Calculated properties

[r2SCAN meta-GGA] TaMg₂N₃ in C2/c, no. 15, at 600 kelvin: median speed of heat-carrying phonons along the highest-κ direction = 3.2 km s⁻¹, κ-weighted median phonon lifetime for transport along the most conductive direction = 18 ps
[r2SCAN meta-GGA] CrBON in Pmc21, at 300 K: median speed of the phonons responsible for heat conduction along the hardest heat-flow direction = 3.2 km s⁻¹, median heat-carrier lifetime in the least thermally conductive direction = 5.8 ps
[r2SCAN+U] Ga₂MnTeO₈ in Cmmm, no. 65, at 600 kelvin: median speed of the phonons responsible for heat conduction along the hardest heat-flow direction = 2.8 km s⁻¹, median heat-carrier lifetime in the least thermally conductive direction = 4.3 ps
[r2SCAN meta-GGA] AuAgSe₄ in P2/c, no. 13, at 600 kelvin: median speed of the phonons responsible for heat conduction along the hardest heat-flow direction = 1.0 km s⁻¹, median heat-carrier lifetime in the least thermally conductive direction = 11 ps